Simulation summary

Cu8O7 in Cm by DFT (r2SCAN) (remark: may be too low, without LO-TO splitting) -> highest phonon frequency ω_max 669 1/cm
Cr5B3 in I4/mcm by DFT (r2SCAN) -> highest phonon frequency ω_max 766 1/cm, average phonon frequency ⟨ω⟩ 395 1/cm, Debye temperature from the mean phonon frequency 758 K, largest gap in the phonon spectrum 96 1/cm, zero-point vibrational energy 73.5 meV per atom, specific heat capacity at constant volume cV (T = 298 K) 0.501 J g⁻¹ K⁻¹
LaCuMgS3 in P21/m by DFT (r2SCAN) -> highest phonon frequency ω_max 341 1/cm, highest Γ-point LO phonon wavenumber 341 1/cm, average phonon frequency ⟨ω⟩ 187 1/cm, Debye temperature from the mean phonon frequency 359 K, largest gap in the phonon spectrum 0 1/cm, zero-point vibrational energy 34.8 meV per atom
Ti4N3 in R-3m by DFT (r2SCAN) -> highest phonon frequency ω_max 611 1/cm, average phonon frequency ⟨ω⟩ 385 1/cm, Debye temperature from the mean phonon frequency 738 K, largest gap in the phonon spectrum 122 1/cm, zero-point vibrational energy 71.6 meV per atom, specific heat capacity at constant volume cV (T = 298 K) 0.557 J g⁻¹ K⁻¹
Ni3PtSi4 in P21/m by DFT (r2SCAN) -> highest phonon frequency ω_max 434 1/cm, average phonon frequency ⟨ω⟩ 245 1/cm, Debye temperature from the mean phonon frequency 470 K, largest gap in the phonon spectrum 12 1/cm, zero-point vibrational energy 45.6 meV per atom, specific heat capacity at constant volume cV (T = 298 K) 0.363 J g⁻¹ K⁻¹
HgAsP in P3m1 by r²SCAN+rVV10 -> highest phonon frequency ω_max 429 1/cm, average phonon frequency ⟨ω⟩ 156 1/cm, Debye temperature from the mean phonon frequency 299 K, largest gap in the phonon spectrum 155 1/cm, zero-point vibrational energy 29.0 meV per atom, specific heat capacity at constant volume cV (T = 298 K) 0.226 J g⁻¹ K⁻¹
AlVO4 in P-1 by DFT (r2SCAN) -> highest phonon frequency ω_max 1083 1/cm, highest Γ-point LO phonon wavenumber 1083 1/cm, average phonon frequency ⟨ω⟩ 458 1/cm, Debye temperature from the mean phonon frequency 879 K, largest gap in the phonon spectrum 23 1/cm, zero-point vibrational energy 85.2 meV per atom
rutile GeO2 by DFT (r2SCAN) -> highest phonon frequency ω_max 855 1/cm, average phonon frequency ⟨ω⟩ 455 1/cm, Debye temperature from the mean phonon frequency 873 K, largest gap in the phonon spectrum 20 1/cm, zero-point vibrational energy 84.6 meV per atom, specific heat capacity at constant volume cV (T = 298 K) 0.482 J g⁻¹ K⁻¹ [measured: Debye temperature 870 K (tetragonal)]
Ag2Ni3F8 in C2/m by r²SCAN+U -> highest phonon frequency ω_max 484 1/cm, highest Γ-point LO phonon wavenumber 482 1/cm, average phonon frequency ⟨ω⟩ 248 1/cm, Debye temperature from the mean phonon frequency 476 K, largest gap in the phonon spectrum 0 1/cm, zero-point vibrational energy 46.1 meV per atom
CaInVF6 in P312 by r²SCAN+U -> highest phonon frequency ω_max 553 1/cm, highest Γ-point LO phonon wavenumber 553 1/cm, average phonon frequency ⟨ω⟩ 235 1/cm, Debye temperature from the mean phonon frequency 451 K, largest gap in the phonon spectrum 53 1/cm, zero-point vibrational energy 43.7 meV per atom
Zr9S2 in I41/amd by DFT (r2SCAN) -> highest phonon frequency ω_max 358 1/cm, average phonon frequency ⟨ω⟩ 170 1/cm, Debye temperature from the mean phonon frequency 326 K, largest gap in the phonon spectrum 46 1/cm, zero-point vibrational energy 31.6 meV per atom, specific heat capacity at constant volume cV (T = 298 K) 0.291 J g⁻¹ K⁻¹
half-Heusler ZrNiBi by DFT (r2SCAN) -> highest phonon frequency ω_max 194 1/cm, average phonon frequency ⟨ω⟩ 129 1/cm, Debye temperature from the mean phonon frequency 247 K, largest gap in the phonon spectrum 6 1/cm, zero-point vibrational energy 23.9 meV per atom, specific heat capacity at constant volume cV (T = 298 K) 0.201 J g⁻¹ K⁻¹
Ta2GaC MAX phase in P63/mmc by DFT (r2SCAN) -> highest phonon frequency ω_max 674 1/cm, average phonon frequency ⟨ω⟩ 274 1/cm, Debye temperature from the mean phonon frequency 525 K, largest gap in the phonon spectrum 369 1/cm, zero-point vibrational energy 50.9 meV per atom, specific heat capacity at constant volume cV (T = 298 K) 0.187 J g⁻¹ K⁻¹
CoGeF6 in R-3 by r²SCAN+U -> highest phonon frequency ω_max 689 1/cm, highest Γ-point LO phonon wavenumber 686 1/cm, average phonon frequency ⟨ω⟩ 320 1/cm, Debye temperature from the mean phonon frequency 614 K, largest gap in the phonon spectrum 48 1/cm, zero-point vibrational energy 59.5 meV per atom
Ti3Zn3N in Fd-3m by DFT (r2SCAN) -> highest phonon frequency ω_max 546 1/cm, average phonon frequency ⟨ω⟩ 244 1/cm, Debye temperature from the mean phonon frequency 468 K, largest gap in the phonon spectrum 166 1/cm, zero-point vibrational energy 45.4 meV per atom, specific heat capacity at constant volume cV (T = 298 K) 0.433 J g⁻¹ K⁻¹
cinnabar-type HgSe in P3221 by r²SCAN+rVV10 -> highest phonon frequency ω_max 233 1/cm, highest Γ-point LO phonon wavenumber 231 1/cm, average phonon frequency ⟨ω⟩ 103 1/cm, Debye temperature from the mean phonon frequency 198 K, largest gap in the phonon spectrum 35 1/cm, zero-point vibrational energy 19.2 meV per atom [measured: HgSe (F-43m): Debye temperature 151 K; HgSe (zinc blende, F-43m): zone-centre LO phonon 174 cm⁻¹ (298 K, resonance Raman scattering)]
BaHg2O2Cl2 in P4/mbm by DFT (r2SCAN) -> highest phonon frequency ω_max 565 1/cm, highest Γ-point LO phonon wavenumber 560 1/cm, average phonon frequency ⟨ω⟩ 187 1/cm, Debye temperature from the mean phonon frequency 358 K, largest gap in the phonon spectrum 146 1/cm, zero-point vibrational energy 34.7 meV per atom
Bi4CrS7 in C2/m by DFT (r2SCAN) (remark: has imaginary modes; may be too low, without LO-TO splitting) -> highest phonon frequency ω_max 329 1/cm
La2OSe2 in Pnma by r²SCAN+rVV10 -> highest phonon frequency ω_max 451 1/cm, highest Γ-point LO phonon wavenumber 451 1/cm, average phonon frequency ⟨ω⟩ 167 1/cm, Debye temperature from the mean phonon frequency 321 K, largest gap in the phonon spectrum 72 1/cm, zero-point vibrational energy 31.1 meV per atom
Mg2TiSiN4 in Pmn21 by DFT (r2SCAN) -> highest phonon frequency ω_max 927 1/cm, highest Γ-point LO phonon wavenumber 927 1/cm, average phonon frequency ⟨ω⟩ 475 1/cm, Debye temperature from the mean phonon frequency 912 K, largest gap in the phonon spectrum 16 1/cm, zero-point vibrational energy 88.4 meV per atom
CsSr(N3)3 in C2/c by DFT (r2SCAN) -> highest phonon frequency ω_max 2240 1/cm, highest Γ-point LO phonon wavenumber 2239 1/cm, average phonon frequency ⟨ω⟩ 530 1/cm, Debye temperature from the mean phonon frequency 1018 K, largest gap in the phonon spectrum 724 1/cm, zero-point vibrational energy 98.6 meV per atom
CsReF6 in R-3 by DFT (r2SCAN) -> highest phonon frequency ω_max 688 1/cm, average phonon frequency ⟨ω⟩ 252 1/cm, Debye temperature from the mean phonon frequency 483 K, largest gap in the phonon spectrum 255 1/cm, zero-point vibrational energy 46.8 meV per atom, specific heat capacity at constant volume cV (T = 298 K) 0.388 J g⁻¹ K⁻¹
ZnNi2O3(O2) in Pmmn by r²SCAN+U+rVV10 (remark: has imaginary modes; may be too low, without LO-TO splitting) -> highest phonon frequency ω_max 1173 1/cm
Sr3NiIrO6 in R-3c by r²SCAN+U (remark: may be too low, without LO-TO splitting) -> highest phonon frequency ω_max 655 1/cm